With HSE06+D3, we obtain for C4H12Si [Pnma] a volume per atom of 9.3 Å3/atom.
With optB88-vdW, we obtain for L12 Ni3Sn (+1% (001) biaxial strain, out-of-plane dimension fixed) (remark: doubtful: the average over energy may be far from the value at the Fermi level itself, and can even change the other way) a DOS within ~0.2 eV of EF of 0.757 states/eV per atom.
Calculations on Pm-3m YMg(110) on Ia-3 Y2O3(110) with r²SCAN+rVV10 (remark: this method failed a lab check: work of separation) yield a work of separation per unit area of 1.92 J m⁻².
Calculations on CsPb3Cl7 [C2/m] with r²SCAN shifted to the HSE06 gap + spin-orbit coupling yield a RI at 589 nm (vibration direction 37° from a) of 2.13, a principal refractive index at 589 nm (axis inclined 51° to c) of 2.15 and an index of refraction for b-polarized light (589 nm) of 2.26.
Calculations on PtRb2Se2 [Immm] (calculated at 300 K) with r²SCAN+rVV10 yield a median vg (heat carriers, highest-κ direction) of 1.9 km/s and a median lifetime of heat-carrying phonons along the direction of highest thermal conductivity of 7.5 ps.
Calculations on Mg6ScY2 [P6/mmm] with r²SCAN yield a ρλ product along the least favorable axis of 19.5 ×10⁻¹⁶ Ω m² and a spin polarization of the current of -1 %.
Calculations on Co2InY6 [Immm] with r²SCAN yield a maximum magnetic moment on an individual atom of 1.23 Bohr magnetons, a saturation magnetic polarisation Js of 0.02 T, a Fermi-level spin polarization magnitude of 0.00 % and a ferromagnetic stabilization energy relative to the lowest competing magnetic order of 5 meV per magnetic atom.
With HSE, we obtain for Rb2PbCeO4 [P2/m] a calculated band gap of 2.70 eV.